With r2SCAN + SOC, we obtain for Ag$_2$ZnSiS$_4$ (Pmn2$_1$, #31) a valence-band spin splitting Δ$_v$ of 0.00 meV, an α (VB spin splitting) of 0.07 eV Å and a spin splitting Δ$_{CB}$ of 0.00 meV. Calculations on NaAg$_2$SbCl$_6$ (R3, #146) with r2SCAN + SOC yield a valence-band spin splitting Δ$_v$ of 4 meV, an α (VB spin splitting) of 0.06 eV Å and a spin splitting Δ$_{CB}$ of 33 meV. With r2SCAN + SOC, we obtain for Lu$_6$Si$_4$O$_{17}$ (P2/c, #13) a valence-band spin splitting Δ$_v$ of 0.00 meV, an α (VB spin splitting) of 0.00 eV Å, a spin splitting Δ$_{CB}$ of 0.00 meV and a linear spin-splitting coefficient of the conduction band of 0.00 eV Å. With r2SCAN + SOC, we obtain for Li$_2$TaO$_3$ (Fddd, #70) a valence-band spin splitting Δ$_v$ of 0.00 meV, an α (VB spin splitting) of 0.00 eV Å, a spin splitting Δ$_{CB}$ of 0.00 meV and a linear spin-splitting coefficient of the conduction band of 0.00 eV Å. With r2SCAN + SOC, we obtain for Ba$_3$Ga$_2$N$_4$ (Pnna, #52) a valence-band spin splitting Δ$_v$ of 0.00 meV, an α (VB spin splitting) of 0.00 eV Å, a spin splitting Δ$_{CB}$ of 0.00 meV and a linear spin-splitting coefficient of the conduction band of 0.00 eV Å. With r2SCAN + SOC, we obtain for CaHfO3 (R-3c) a valence-band spin splitting Δ$_v$ of 0.00 meV, an α (VB spin splitting) of 0.00 eV Å, a conduction-band split-off energy of 0.23 eV, a spin splitting Δ$_{CB}$ of 0.00 meV and a linear spin-splitting coefficient of the conduction band of 0.00 eV Å. Calculations on K2ZrS3 (Cmcm) with r2SCAN + SOC yield a valence-band spin splitting Δ$_v$ of 0.00 meV, an α (VB spin splitting) of 0.00 eV Å, a spin splitting Δ$_{CB}$ of 0.00 meV and a linear spin-splitting coefficient of the conduction band of 0.00 eV Å. Calculations on IrI4 (C2/m) with r2SCAN + SOC yield a valence-band spin splitting Δ$_v$ of 0.00 meV, an α (VB spin splitting) of 0.00 eV Å, a spin splitting Δ$_{CB}$ of 0.00 meV and a linear spin-splitting coefficient of the conduction band of 0.00 eV Å. Calculations on Sr$_4$Bi$_2$S (I4/mmm, #139) with r2SCAN + SOC yield a valence-band spin splitting Δ$_v$ of 0.00 meV, an α (VB spin splitting) of 0.00 eV Å, a spin splitting Δ$_{CB}$ of 0.00 meV and a linear spin-splitting coefficient of the conduction band of 0.00 eV Å. Calculations on Ca$_3$Ag$_2$Si$_4$O$_{14}$ (C2/c, #15) with r2SCAN + SOC yield a valence-band spin splitting Δ$_v$ of 0.00 meV, an α (VB spin splitting) of 0.00 eV Å, a spin splitting Δ$_{CB}$ of 0.00 meV and a linear spin-splitting coefficient of the conduction band of 0.00 eV Å. With r2SCAN + SOC, we obtain for C$_{14}$H$_8$CdN$_4$O$_4$ (P2$_1$/c, #14) a valence-band spin splitting Δ$_v$ of 0.00 meV, an α (VB spin splitting) of 0.00 eV Å, a spin splitting Δ$_{CB}$ of 0.00 meV and a linear spin-splitting coefficient of the conduction band of 0.00 eV Å. With r2SCAN + SOC, we obtain for K$_2$CuIBr$_6$ (I4/mmm, #139) a valence-band spin splitting Δ$_v$ of 0.00 meV, an α (VB spin splitting) of 0.00 eV Å, a spin splitting Δ$_{CB}$ of 0.00 meV and a linear spin-splitting coefficient of the conduction band of 0.00 eV Å. Calculations on Ca$_2$Ti$_7$O$_{16}$ (R$\bar{3}$, #148) with r2SCAN + SOC yield a valence-band spin splitting Δ$_v$ of 0.00 meV, an α (VB spin splitting) of 0.00 eV Å, a spin splitting Δ$_{CB}$ of 0.00 meV and a linear spin-splitting coefficient of the conduction band of 0.00 eV Å. Calculations on NH$_4$AgMoS$_4$ (I$\bar{4}$, #82) with r2SCAN + SOC yield a valence-band spin splitting Δ$_v$ of 9 meV and a spin splitting Δ$_{CB}$ of 0.00 meV. With r2SCAN + SOC, we obtain for RbKCdCl4 (I4mm) a valence-band spin splitting Δ$_v$ of 0.00 meV and a spin splitting Δ$_{CB}$ of 0.00 meV. With r2SCAN + SOC, we obtain for Sr$_3$P$_2$ (Ia$\bar{3}$, #206) a valence-band spin splitting Δ$_v$ of 0.00 meV, an α (VB spin splitting) of 0.00 eV Å, a spin splitting Δ$_{CB}$ of 0.00 meV and a linear spin-splitting coefficient of the conduction band of 0.00 eV Å.